## Mg-Zr-Zn compound Mg₂Zr₂Zn (No. 139)
TPSS results
electronic DOS in a window of about ±0.4 eV centered on the Fermi energy: 0.752 states/eV per atom

## inverse spinel Fe₃O₄, +2% uniaxial strain along [110]
MS-PBEl results
electronic DOS in a window of about ±0.4 eV centered on the Fermi energy: 0.308 states/eV per atom
electron spin polarization in an energy window around EF: -86.75 %
maximum local spin moment: 3.773 Bohr magnetons
experiment: unstrained Fe3O4 (Fd-3m): ordered moment 3.82 μB (single crystal, for Fe, 298 K, A (tetrahedral) site, 1.2% Ti, room temperature uncertain)

## TaWV₂S₈ (tantalum tungsten vanadium sulfide) (No. 25), +1.6% biaxial strain in the (010) plane
r²SCAN+D3(BJ) results
electronic DOS in a window of about ±0.4 eV centered on the Fermi energy: 0.279 states/eV per atom
electron spin polarization in an energy window around EF: -30.30 %
maximum local spin moment: 1.306 Bohr magnetons
E_strained − E_unstrained: 7.116 meV atom⁻¹
⟨σ∥⟩ (tension positive): 3.851 GPa

## Sc-Cu-Au-In compound Sc₆CuAuIn₄ (No. 139)
SG4 results
electronic DOS in a window of about ±0.4 eV centered on the Fermi energy: 0.826 states/eV per atom

## Sr-Pd-Cu-Ag compound SrPd₃CuAg (No. 194)
GGA-PBEsol results
electronic DOS in a window of about ±0.4 eV centered on the Fermi energy: 0.442 states/eV per atom
ΔE_mix vs. P6/mmm SrPd₃Cu₂ and P6/mmm SrPd₃Ag₂: 27.20 meV atom⁻¹

## Au2Ga (Pnma)
LDA results
remark: doubtful: the cells may differ in a second way, such as a distortion that only some of them made, so their differences needn't come from the stated change
electronic DOS in a window of about ±0.4 eV centered on the Fermi energy: 0.265 states/eV per atom

## Ru₈Mn₄SbAs₃ (No. 221), -0.75% uniaxial strain along [001]
r²SCAN results
electronic DOS in a window of about ±0.4 eV centered on the Fermi energy: 0.516 states/eV per atom
electron spin polarization in an energy window around EF: 88.29 %
maximum local spin moment: 3.719 Bohr magnetons
E_strained − E_unstrained: 0.635 meV atom⁻¹
σ (uniaxial, tension positive): -1.901 GPa

## Ir2ZnGa (Fm-3m), Sn substituting for Ga, 1 in 8
HSE12s results
remark: doubtful
electronic DOS in a window of about ±0.4 eV centered on the Fermi energy: 0.192 states/eV per atom

## SrPdP (strontium palladium phosphide) (No. 194), As_{P}, 1 in 8
GGA-PBEsol results
remark: doubtful
electronic DOS in a window of about ±0.4 eV centered on the Fermi energy: 0.537 states/eV per atom

## WNbAl10 (P312)
r²SCAN results
electronic DOS in a window of about ±0.4 eV centered on the Fermi energy: 0.371 states/eV per atom

## Y-Rh-In-Ga compound YRhInGa₄ (No. 123), neutral In_{Rh}, 28-atom cell
r²SCAN+SOC results
electronic DOS in a window of about ±0.4 eV centered on the Fermi energy: 0.333 states/eV per atom

## ZnAl2B6 (P63/mmc)
GGA-PBEsol results
electronic DOS in a window of about ±0.4 eV centered on the Fermi energy: 0.118 states/eV per atom
energy difference ΔE with respect to the P6/mmm arrangement having 50% dissimilar-atom pairs: 4.671 meV atom⁻¹

## Ti-Ir-Pd-In compound Ti₃IrPdIn₃ (No. 174), Zr_{Ti}, 1 in 9
HSE results
electronic DOS in a window of about ±0.4 eV centered on the Fermi energy: 0.402 states/eV per atom

## GaTi₄C₃ MAX phase, -1% biaxial strain in the (0001) plane
r²SCAN results
electronic DOS in a window of about ±0.4 eV centered on the Fermi energy: 0.248 states/eV per atom
E_strained − E_unstrained: 3.558 meV atom⁻¹
⟨σ∥⟩ (tension positive): -4.761 GPa

## Y₄Si₃ (yttrium silicide) (No. 220), at 1.5 GPa
GGA-PBEsol results
electronic DOS in a window of about ±0.4 eV centered on the Fermi energy: 0.449 states/eV per atom

## Ca₂NiO₄ (calcium nickel oxide) (No. 139), spins alternating (101) planes
GGA-PBEsol results
electronic DOS in a window of about ±0.4 eV centered on the Fermi energy: 0.873 states/eV per atom
maximum local spin moment: 0.019 Bohr magnetons
total energy minus that of the run with ferromagnetic starting moments: -93.33 meV per Ni atom

## Fe-Pt-Co compound Fe₂Pt₃Co₇ (No. 12)
r²SCAN+rVV10 results
electronic DOS in a window of about ±0.4 eV centered on the Fermi energy: 0.714 states/eV per atom
electron spin polarization in an energy window around EF: -64.24 %
maximum local spin moment: 3.173 Bohr magnetons

## AlB2-type VB₂ (No. 191)
HSE results
electronic DOS in a window of about ±0.4 eV centered on the Fermi energy: 0.288 states/eV per atom

## 4Ha-NbSe₂
rVV10 results
electronic DOS in a window of about ±0.4 eV centered on the Fermi energy: 0.749 states/eV per atom

## LaPdMnGe2 (I-4m2), spins up-up-down
WC results
electronic DOS in a window of about ±0.4 eV centered on the Fermi energy: 0.553 states/eV per atom
electron spin polarization in an energy window around EF: -0.99 %
maximum local spin moment: 3.199 Bohr magnetons

## V₄Ru₈Ga₃Si (vanadium ruthenium gallium silicide) (No. 47), -3% uniaxial strain along [010], other dimensions held
GGA-PBEsol results
electronic DOS in a window of about ±0.4 eV centered on the Fermi energy: 0.532 states/eV per atom
E_strained − E_unstrained: 17.47 meV atom⁻¹
σ (uniaxial, tension positive): -14.16 GPa

## Nb-Ru-Al compound NbRu₂Al (No. 225), Sn_{Al}, 1 in 8
mBEEF results
electronic DOS in a window of about ±0.4 eV centered on the Fermi energy: 0.334 states/eV per atom

## Y-Fe-Ru-Ni compound Y₄FeRuNi₂ (No. 139)
rSCAN results
electronic DOS in a window of about ±0.4 eV centered on the Fermi energy: 0.503 states/eV per atom

## Ba-Cu-Zn compound Ba₂CuZn₇ (No. 115), Ga_{Zn} (site 2 of 5), 7.14% Ga
HSE12s results
electronic DOS in a window of about ±0.4 eV centered on the Fermi energy: 0.507 states/eV per atom

## Fe-Co-Ni compound Fe₁₄CoNi (No. 139)
GGA-PBEsol results
electronic DOS in a window of about ±0.4 eV centered on the Fermi energy: 0.937 states/eV per atom
electron spin polarization in an energy window around EF: 5.45 %
maximum local spin moment: 2.413 Bohr magnetons

## Nb₂ZrSi₂C₅ (No. 156), P3m1 order with 30% unlike pairs
HSE results
electronic DOS in a window of about ±0.4 eV centered on the Fermi energy: 0.197 states/eV per atom

## fluorite-type CoSi₂ (No. 225), Re_{Si}, 1 in 16
LDA results
electronic DOS in a window of about ±0.4 eV centered on the Fermi energy: 0.318 states/eV per atom

## Mg-Ti-Ir-Pt compound MgTiIrPt (No. 119)
r²SCAN+rVV10 results
remark: doubtful: the average over energy may be far from the value at the Fermi level itself, and can even change the other way
electronic DOS in a window of about ±0.4 eV centered on the Fermi energy: 0.315 states/eV per atom

## Zr-Ti-Mn-Ru compound ZrTiMnRu (No. 216)
GGA-PBEsol results
electronic DOS in a window of about ±0.4 eV centered on the Fermi energy: 0.814 states/eV per atom
electron spin polarization in an energy window around EF: -19.22 %
maximum local spin moment: 0.385 Bohr magnetons
magneto-crystalline anisotropy energy per atom (positive values indicate an easy axis): 0.000 meV atom⁻¹
MCA energy density (+ easy axis, − easy plane): 0.000 MJ/m³
orbital magnetic moment of the most magnetic element: 0.010 Bohr magnetons

## Sr-Rh-Ga compound SrRhGa₃ (No. 107)
LDA results
electronic DOS in a window of about ±0.4 eV centered on the Fermi energy: 0.507 states/eV per atom

## Ti-Ru compound Ti₅Ru₆ (No. 71), +1% biaxial strain in the (100) plane
v2-sregTM results
electronic DOS in a window of about ±0.4 eV centered on the Fermi energy: 0.698 states/eV per atom

## VW3S7Te (P3m1)
LDA results
electronic DOS in a window of about ±0.4 eV centered on the Fermi energy: 0.214 states/eV per atom
electron spin polarization in an energy window around EF: -6.73 %
maximum local spin moment: 0.422 Bohr magnetons